| Compound | Symmetry | Method | Result |
|---|---|---|---|
| Ti$_{5}$ZrN$_{6}$ | No. 12 | AM05 | unit cell volume 234.9 Å³; number of atoms in the cell 24; volume per atom 9.786 Å³ |
| ZrScSiP | No. 59 | DFT (r2SCAN) | unit cell volume (16 atoms) 293.9 Å³ |
| AlNiTi | No. 156 | MACE-MPA-0 (machine-learned potential) | unit cell volume (Z = 1) 42.18 Å³ |
| WSnO$_{5}$ | No. 107 | DFT (PBEsol) | unit cell volume (14 atoms) 261.6 Å³ |
| Mo2S3Te | P3m1 | PET-OMat-S+D3(BJ) (machine-learned potential) | unit cell volume 113.5 Å³; number of atoms in the cell 6 |
| dirubidium disulfide | No. 71 | HSEsol | unit cell volume 288.4 Å³; number of atoms in the cell 8; volume per atom 36.05 Å³ |
| AlIn$_{3}$Pt$_{4}$ | No. 139 | hybrid DFT (HSE06) | unit cell volume 270.4 Å³; number of formula units Z 2 |
| Ga$_{2}$AlSbO$_{7}$ | No. 8 | DFT (r2SCAN) | unit cell volume (22 atoms) 261.2 Å³ |
| ordered In$_{0.5}$Al$_{0.5}$P | No. 25 | DFT (PBEsol) | unit cell volume (12 atoms) 273.2 Å³ |
| low-pressure magnesium boronitride | - | MACE-MPA-0 (machine-learned potential) | unit cell volume 177.0 Å³; number of formula units Z 2 |
| Ca$_{3}$PBrCl$_{2}$ | No. 123 | LAK | unit cell volume (7 atoms) 192.0 Å³ |
| Ti3VSi8 | Cm | DFT (PBE) | unit cell volume 336.4 Å³; number of formula units Z 2; volume per atom 14.02 Å³ |
| CrNi5 | Cmmm | MACE-MPA-0 (machine-learned potential) | unit cell volume 132.7 Å³; number of formula units Z 2; volume per atom 11.06 Å³ |
| Ti3VAl2N2 | P-3m1 | DFT (r2SCAN) | unit cell volume (Z = 2) 203.3 Å³ |
| AuIrY$_{2}$C | No. 123 | DFT (r2SCAN) | unit cell volume (Z = 1) 96.19 Å³ |
| Zn4P2BrCl | I-4 | SevenNet-0 (machine-learned potential) | unit cell volume 385.3 Å³; number of atoms in the cell 16; volume per atom 24.08 Å³ |
| FeNiCo$_{2}$ | No. 139 | DFT (PBEsol) | unit cell volume (Z = 2) 84.63 Å³; volume per atom 10.58 Å³ |
| In$_{2}$Lu$_{6}$S$_{11}$O | No. 1 | MACE-MPA-0 (machine-learned potential) | unit cell volume 463.5 Å³; number of formula units Z 1; volume per atom 23.18 Å³ |
| TiPdS$_{2}$ | No. 11 | r2SCAN+rVV10 | unit cell volume (8 atoms) 136.5 Å³ |
| ZnNbCu4 | F-43m | DFT (r2SCAN) | unit cell volume (Z = 4) 312.1 Å³ |
| FeLaSi$_{2}$ | No. 62 | DFT (r2SCAN) | unit cell volume (Z = 4) 299.2 Å³ |
| Pb6S5Se | C2/m | PET-MAD-S 1.6 (machine-learned potential) | unit cell volume 653.4 Å³; number of atoms in the cell 24; volume per atom 27.22 Å³ |
| BiAuCa | No. 194 | r2SCAN+SOC | unit cell volume (Z = 2) 163.0 Å³; volume per atom 27.17 Å³ |
| Rb$_{2}$SF$_{6}$ | No. 12 | DFT (r2SCAN) | unit cell volume (Z = 4) 678.6 Å³ |